Computed values

rhombohedral As1 Ge3 Te4 Y8 (space group No. 166)
functional: r²SCAN+rVV10
As 4s-band center vs. EF (occupied states): -11.08 eV
number of electrons in occupied 4p states per As atom: 4.0
As 4p-band center vs. EF (occupied states): -2.99 eV
number of electrons in occupied 5s states per Te atom: 1.6
Te 5s-band center vs. EF (occupied states): -12.16 eV
number of electrons in occupied 5p states per Te atom: 4.6